DFT results

GGA-PBEsol gives cubic barium fluorohydride (No. 216) a unit cell volume (12 atoms) of 237.1 Å³ and a volume per atom of 19.76 Å³.